Calculated properties

At the r2SCAN level, Ni2Cu2Zn in C2/m shows a ΔE_f of -0.06 eV/atom.

At the HSE06 level, cubic Ti-Ir-Al compound TiIr2Al in Fm-3m, #225 shows a ΔE_f of -1.08 eV/atom.